Simulation summary

triclinic Al22O40Zn7 in P1 by r²SCAN => Young modulus 277 GPa